Simulation summary

When MgB2O4 (space group C2/c) is calculated with r2SCAN, the cell volume V is 219.0 Å³ and the number of atoms in the cell is 28.

When LiMn3O4 (space group Immm) is calculated with r2SCAN, the volume of the conventional unit cell (Z = 2) is 157.1 Å³.

We ran PET-OMAD-S (machine-learned potential) on YCu2Ge2 (space group I4/mmm) and found that its conventional cell volume (10 atoms) is 163.0 Å³ and its volume per atom is 16.30 Å³.

When Cs2Cu2AuI6 (space group C2/m) is calculated with r2SCAN+rVV10, the unit-cell volume is 820.8 Å³, the number of formula units Z is 2 and the volume per atom is 37.31 Å³.

When BiPO4 (space group I41/amd) is calculated with r2SCAN, the cell volume V (24 atoms) is 313.2 Å³.

When Li2InGaSe4 (space group I-4) is calculated with SevenNet-0+D3(BJ) (machine-learned potential), the unit cell volume is 387.6 Å³ and the number of formula units Z is 2.

When ZrAgCd (space group P6_3/mmc) is calculated with r2SCAN, the unit cell volume is 117.6 Å³ and the number of formula units Z is 2.

We ran HSE06 on Zr2VMo2 (space group R-3m) and found that its cell volume (hexagonal axes, Z = 3) is 260.9 Å³ and its volume per atom is 17.39 Å³.

We ran PBE on ordered Sn0.125Si0.875C (space group R3m) and found that its unit-cell volume (hexagonal axes, 48 atoms) is 537.0 Å³.

When Ca3Al3Sn2TaO14 (space group P321) is calculated with HSE06, the unit-cell volume (23 atoms) is 295.5 Å³.

We ran HSE06 on Sc2Co2Al (space group Immm) and found that its unit cell volume is 155.2 Å³ and its number of formula units Z is 2.

We ran r2SCAN on pyrochlore Y2Hf2O7 (space group Fd-3m) and found that its cell volume V (88 atoms) is 1136 Å³.

We ran GAM on Zn2GeSiN4 (space group I-4) and found that its cell volume is 180.5 Å³, its number of formula units Z is 2 and its volume per atom is 11.28 Å³.

We ran HSE06 on BaGa2O4 (space group P6_3) and found that its cell volume V is 883.7 Å³ and its number of atoms in the cell is 56.

When LaRhPdAu (space group Pmmm) is calculated with LDA, the unit cell volume is 71.55 Å³ and the number of atoms in the cell is 4.

When K2TaBiO6 (space group Fm-3m) is calculated with PBEsol, the unit cell volume (Z = 4) is 540.5 Å³.